DFT results

KCa$_{6}$O$_{6}$(O$_{2}$) [P2$_{1}$/c] by r²SCAN+U -> volume 14.1 Å³/atom